Calculated properties

compound, symmetry, system, functional, remark, result
C22H12S4, No. 15, -, r²SCAN+rVV10 shifted to the HSE06 gap, -, calculated excess of the optical onset over the energy gap 0.11 eV; threshold energy for direct absorption of 10 per micrometer 2.19 eV; direct contribution to the absorption coefficient at 589 nm 0.00 per μm; ideal PCE at 0.5 μm absorber thickness (direct transitions only) 16.0 %
LiNbO3-type zinc metatitanate, -, F dopant on an O site, r²SCAN with HSE06 band edges, further charges may be stable, "no-phonon line energy for hole trapping by the defect in charge state 0 3.77 eV; lattice reorganization energy λ (h⁺ capture, initial q = 0) 0.86 eV; average vibrational quantum for hole capture by a center of charge 0 77 meV; HR factor S, lower limit (h⁺ capture, charge state 0) 11.1; ΔEb (classical, nonradiative hole capture, q = 0) 2.48 eV; emission peak energy for radiative hole capture in charge state 0 2.92 eV"
P63/mmc molybdenum diselenide (0001)/Fm-3m calcium oxide (100) stack, -, -, r²SCAN+rVV10, -, W_sep 0.404 J m-2; minimum interfacial distance 3.22 Å; interface dipole (ID) 0.402 eV
CaAuSi, No. 187, -, DFT-r2SCAN, -, imaginary part of the interband dielectric function at 3 eV 3.1; imaginary part of the interband dielectric function at 5 eV 7.9
LaLuAl2O6, P4/mmm, at 3 GPa, PET-OMAD-S (machine-learned potential), -, average volume per atom 10.2 A^3/atom
ordered Cd0.5Mg0.5S, No. 122, -, WC, -, harmonic mean of the directional hole effective masses 0.497 m₀
CoSi (cobalt monosilicide), No. 14, "(0 1 2) surface plane, treated as non-magnetic", DFT-r2SCAN, -, surface energy σ 2.14 J m-2
ScTaPt6, P4/mmm, -, DFT-r2SCAN, -, bare plasma frequency ωpl 2.11 eV; rms electron group velocity at EF 5.24 ×10⁵ m/s; ρ0 × λ 67.7 ×10⁻¹⁶ Ω m²; minimum unscreened plasma frequency 2.09 eV; highest plasma frequency ωp in any direction 2.12 eV; product of resistivity and electron mean free path along the most favourable axis 67.7 ×10⁻¹⁶ Ω m²
Cu2CdSnTe3Se, No. 8, positive charge carriers (holes), HSE06 + spin-orbit coupling, -, maximum power factor per unit relaxation time (PF/τ) at 300 K 5.1 ×10¹⁰ W/(m K² s); maximum power factor per unit relaxation time (PF/τ) at 600 K 17 ×10¹⁰ W/(m K² s); maximum power factor per unit relaxation time (PF/τ) at 900 K 36 ×10¹⁰ W/(m K² s)
K2CdGeO4(1 0 0), No. 82, 14.7 Å thick layer, vdW-DF2, -, E_vac − E_CBM 4.05 eV
BaCaSn2O6, No. 123, -, GW (G₀W₀@HSE06), -, calculated electronic band gap 3.62 eV
Y3VO5(OH)3, P21/m, -, r²SCAN+U, -, r.m.s. amplitude of vibration of oxygen parallel to the a axis at 298 K 0.081 Å; rms vibrational amplitude of O in the b direction at 298 K 0.094 Å; r.m.s. amplitude of thermal vibration of O along the c-axis at T = 298 K 0.084 Å; r.m.s. amplitude of vibration of hydrogen parallel to the a axis at 298 K 0.142 Å; rms vibrational amplitude of H in the b direction at 298 K 0.175 Å; r.m.s. amplitude of thermal vibration of H along the c-axis at T = 298 K 0.172 Å
AsPO4, No. 62, -, r²SCAN+rVV10, -, rate of change of the top mode's frequency with pressure 0.5 cm-1/GPa; −∂ln ν/∂ln V for the topmost phonon mode 0.01; lowest mode Grüneisen constant from 50 cm-1 upwards -0.2; bulk modulus B 33 GPa
Pm-3m TbZn(110) on Fm-3m TiN(100), -, -, r²SCAN+rVV10, -, W_sep 2.00 J m-2; minimum interfacial distance 2.19 Å; contact potential difference (CPD) 0.830 eV
HgCd5O6, No. 12, positive charge carriers (holes), r²SCAN + spin-orbit coupling, "The undoped crystal's own electrons and holes change the coefficient by 10 μV/K or more up to 10²¹ per cm³ at 300 K, up to 10²¹ at 600 K and up to 10²¹ at 900 K, and the second set's often at heavier doping and lower temperature too. Those values hang on the overlap, and on giving electrons and holes the same relaxation time. r2SCAN can close a real gap", absolute Seebeck coefficient S(T = 300 K) at doping level N = 1e+18 cm⁻³ 3 μV K⁻¹; absolute Seebeck coefficient S(T = 300 K) at doping level N = 1e+19 cm⁻³ 6 μV K⁻¹; absolute Seebeck coefficient S(T = 300 K) at doping level N = 1e+20 cm⁻³ 28 μV K⁻¹; absolute Seebeck coefficient S(T = 300 K) at doping level N = 1e+21 cm⁻³ 98 μV K⁻¹
ZrMoO4, No. 12, -, r²SCAN+U, -, formation energy from the elements -2.88 eV atom⁻¹
Ni5(Se2O5)2(HSeO3)2Cl4, No. 15, -, r²SCAN+U, -, Cl 3p PDOS per atom integrated over occupied states 5.6; VBM-referenced center of mass of the occupied Cl 3p partial DOS -1.53 eV; O 2p PDOS per atom integrated over occupied states 4.9; VBM-referenced center of mass of the occupied O 2p partial DOS -3.52 eV
K2SbF5 (potassium pentafluoroantimonate(III)), No. 63, positive charge carriers (holes), r²SCAN + spin-orbit coupling, "The holes are so heavy that they may hop rather than move in bands, which the calculation assumes", maximum power factor per unit relaxation time (PF/τ) at 300 K 7.7 ×10¹⁰ W/(m K² s); maximum power factor per unit relaxation time (PF/τ) at 600 K 9.8 ×10¹⁰ W/(m K² s); maximum power factor per unit relaxation time (PF/τ) at 900 K 10 ×10¹⁰ W/(m K² s)
ordered In0.25Ga0.75N, No. 160, "Ge dopant on an In site, substituted fraction x = 1/4", DFT-r2SCAN, -, "a-axis lattice constant 3.258 Å; c-axis length 32.02 Å; ⟨dNN⟩ (dopant site, 4-fold coordination) 1.889 Å; volume change per atom -1.513 %"
YbAu, No. 221, -, DFT-r2SCAN, -, optical reflectivity R at 450 nm 30 %; optical reflectivity R at 550 nm 47 %; optical reflectivity R at 633 nm 65 %; optical reflectivity R at 650 nm 69 %
BaS (barium sulfide), No. 194, -, r²SCAN+rVV10, -, mean net atomic charge of Ba from Bader analysis 1.45 e; mean net atomic charge of S from Bader analysis -1.45 e
Li2CrZrS4, No. 10, -, r²SCAN + spin-orbit coupling, -, theoretical maximum energy product 17 kJ/m³; μ₀M_spin 0.30 T
BaZrPb2O6, P4mm, -, DFT-r2SCAN, -, wavenumber of the lowest-lying optical phonon at the Brillouin zone centre (negative if imaginary) -101.1 1/cm
Nb5C2, No. 15, -, DFT-r2SCAN, -, elastic stiffness C44 86.3 GPa; elastic stiffness C55 97.4 GPa; elastic stiffness C66 51.2 GPa; elastic stiffness C15 16.1 GPa; elastic stiffness C25 1.6 GPa; elastic stiffness C35 -8.1 GPa
Cs2Sb2OF10, No. 13, -, r²SCAN + spin-orbit coupling, -, magnitude of the valence-band spin splitting 0.00 meV; spin-splitting parameter α of the valence band 0.00 eV Å; energy separation of the spin-split conduction bands 0.00 meV; spin-splitting parameter α of the conduction band 0.00 eV Å
Rb(H2SO4)(HSO4), No. 14, -, DFT-r2SCAN, -, calculated electronic band gap 6.58 eV
Pd3PtS4, No. 84, -, HSE06 + spin-orbit coupling, -, undoped Seebeck coefficient at 600 K -140 μV K⁻¹; undoped Seebeck coefficient at 900 K -120 μV K⁻¹
Ba3CaSn2O9, No. 164, "neutral vacancy on the Ba sublattice (site 2 of 2), 30-atom cell, chemical potentials of the pure elements", DFT-HSE06, doubtful: it includes the strain energy of another functional's geometry, E_form 10.82 eV
YRhGe, Pnma, -, DFT-r2SCAN, -, Ge 4p PDOS per atom integrated over occupied states 2.9; band center ε_4p − EF of occupied Ge states -3.13 eV
Ca3TeO6, P21/c, "(10-1) surface, ending in O over O, O and Ca", DFT-r2SCAN, -, surface energy σ 1.45 J m-2
BaLaNiBiO6, No. 8, "neutral vacancy on the O sublattice (site 2 of 4), 30-atom supercell", HISS, doubtful, calculated largest eigenvalue gap in the neighborhood of the Fermi level 1.206 eV
Cu2GeTeSe2, No. 44, -, r²SCAN+rVV10, -, shear modulus of elasticity 29 GPa; Young's modulus E 76 GPa